Computed values

With HSE06 hybrid DFT, we obtain for Ga on Si's site next to Mg on Si's site in α-quartz SiO2 (P3221) (remark: Ga_Si–Mg_Si(-3) may not be converged) a net spin moment (charge -3) of 0 μB.
Calculations on the V_N–V_B center in hexagonal BN with HSE06 hybrid DFT (remark: the host may rearrange around v_B–v_N(+1)) yield a net spin moment (charge +1) of 1 μB.
Calculations on the Zr_Ga–C_O center in beta-Ga2O3 (C2/m) with HSE06 hybrid DFT yield a net spin moment (charge +1) of 0 μB and a net spin moment (charge -1) of 0 μB.